Rh2 Ta1 Zn1 (P4/mmm, #123)
functional: PET-MAD-S 1.6 (machine-learned potential)
lowest zone-center optical phonon frequency (negative if imaginary): 108.1 cm⁻¹

Al1 C1 La1 N2 O2 (P3m1, #156)
functional: SevenNet-l3i5 (machine-learned potential)
lowest zone-center optical phonon frequency (negative if imaginary): -220.5 cm⁻¹

Ca1 Cl1 N1 Sr1 (R3m, #160)
functional: PET-MAD-S 1.6 (machine-learned potential)
lowest zone-center optical phonon frequency (negative if imaginary): 122.1 cm⁻¹
average κ_L at room temperature: 4.342 W m-1 K-1
lattice thermal conductivity perpendicular to the c axis at room temperature: 5.236 W m-1 K-1
lattice contribution to the c-axis thermal conductivity at room temperature: 2.554 W m-1 K-1
mean κ_lat of the monoisotopic crystal at room temperature: 4.422 W m-1 K-1

CdHgZn2Se4 (P-42m), +3% shear strain between [110] and [001]
functional: Stillinger-Weber (force field)
lowest zone-center optical phonon frequency (negative if imaginary): 81.77 cm⁻¹

B1 C1 Rb1 (P63/mmc, #194)
functional: GGA-PBEsol
lowest zone-center optical phonon frequency (negative if imaginary): 66.03 cm⁻¹

Cd2 Mg1 S6 Zn3 (P1, #1)
functional: r²SCAN
lowest zone-center optical phonon frequency (negative if imaginary): 54.62 cm⁻¹
relative permittivity ε_r (electronic contribution, averaged over directions): 5.142
long-wavelength index of refraction (isotropic average): 2.268

Ba1 Co2 F6 (P-31m, #162), +2.4% strain along the [11-20] axis, no transverse cell relaxation
functional: r²SCAN
lowest zone-center optical phonon frequency (negative if imaginary): 76.85 cm⁻¹

copper selenophosphate (P-43m, #215), (001)-plane biaxial strain: +1%
functional: r²SCAN
lowest zone-center optical phonon frequency (negative if imaginary): 58.07 cm⁻¹

BaHOI (P63mc)
functional: r²SCAN
lowest zone-center optical phonon frequency (negative if imaginary): 17.93 cm⁻¹
relative permittivity ε_r (electronic contribution, averaged over directions): 3.184
long-wavelength index of refraction (isotropic average): 1.784
n_e − n_o: 0.023

Cs2HfCl4Br2 (I4/mmm)
functional: r²SCAN
lowest zone-center optical phonon frequency (negative if imaginary): 34.62 cm⁻¹
relative permittivity ε_r (electronic contribution, averaged over directions): 2.877
long-wavelength index of refraction (isotropic average): 1.696
n_e − n_o: 0.031

Ni1 Y1 Zn4 (R3m, #160)
functional: GGA-PBEsol
lowest zone-center optical phonon frequency (negative if imaginary): 76.84 cm⁻¹

Al1 Sn1 Y6 (P4/mmm, #123)
functional: PET-OMAD-S (machine-learned potential)
lowest zone-center optical phonon frequency (negative if imaginary): 89.60 cm⁻¹

As2 Mo1 Nb1 (P3m1, #156)
functional: GGA-PBEsol
lowest zone-center optical phonon frequency (negative if imaginary): 107.0 cm⁻¹
phonon-limited basal-plane resistivity at room temperature: 42.46 μΩ·cm
phonon contribution to the c-axis resistivity at room temperature: 41.48 μΩ·cm
EPC constant λ: 0.453
average distance an electron travels between collisions at room temperature: 4.099 nm

S3 Sc2 Se1 Zn1 (Cm, #8)
functional: SevenNet-0 (machine-learned potential)
lowest zone-center optical phonon frequency (negative if imaginary): 76.50 cm⁻¹

Cl1 F1 Sn1 (P4/nmm, #129)
functional: GGA-PBEsol
lowest zone-center optical phonon frequency (negative if imaginary): -51.92 cm⁻¹

Au1 Cs1 Mg1 Te2 (Cmme, #67)
functional: GGA-PBEsol
lowest zone-center optical phonon frequency (negative if imaginary): -26.77 cm⁻¹
relative permittivity ε_r (electronic contribution, averaged over directions): 6.020
long-wavelength index of refraction (isotropic average): 2.454

Al5 As1 Sb4 (R3m, #160), shear strain of +2.25% between the [0001] and [11-20] directions
functional: r²SCAN
lowest zone-center optical phonon frequency (negative if imaginary): 40.06 cm⁻¹

Ga4 Pt2 Sc1 (R-3m, #166)
functional: SevenNet-0 (machine-learned potential)
lowest zone-center optical phonon frequency (negative if imaginary): 48.43 cm⁻¹

Al1 Ga1 Lu2 O12 W2 (P-3, #147)
functional: r²SCAN
lowest zone-center optical phonon frequency (negative if imaginary): 103.1 cm⁻¹
relative permittivity ε_r (electronic contribution, averaged over directions): 4.345
long-wavelength index of refraction (isotropic average): 2.084
n_e − n_o: -0.064

Ag1 Au1 La2 (R-3m, #166)
functional: HSE
lowest zone-center optical phonon frequency (negative if imaginary): 33.74 cm⁻¹

Cd1 P1 Sb1 (C2, #5), +1.5% strain applied along the [100] axis
functional: r²SCAN
lowest zone-center optical phonon frequency (negative if imaginary): 49.33 cm⁻¹

wurtzite InSb (P63mc)
functional: r²SCAN
lowest zone-center optical phonon frequency (negative if imaginary): 31.52 cm⁻¹
average κ_L at room temperature: 13.06 W m-1 K-1
lattice thermal conductivity perpendicular to the c axis at room temperature: 12.87 W m-1 K-1
lattice contribution to the c-axis thermal conductivity at room temperature: 13.44 W m-1 K-1
mean κ_lat of the monoisotopic crystal at room temperature: 13.12 W m-1 K-1
expt.: InSb (F-43m): thermal conductivity = 0.18 W/(cm K) (300 K), thermal conductivity = 16 W/(m K) (300 K, lattice part); InSb (cubic, F-43m): thermal conductivity = 0.17 W/(cm K), or 17 W/(m K) (300 K)

O8 Sr1 W2 Zn1 (I-4, #82)
functional: SevenNet-l3i5 (machine-learned potential)
lowest zone-center optical phonon frequency (negative if imaginary): -119.4 cm⁻¹

B2 N1 P1 (R3m, #160), (10-10)-plane biaxial strain: +1.5%
functional: r²SCAN
lowest zone-center optical phonon frequency (negative if imaginary): 310.1 cm⁻¹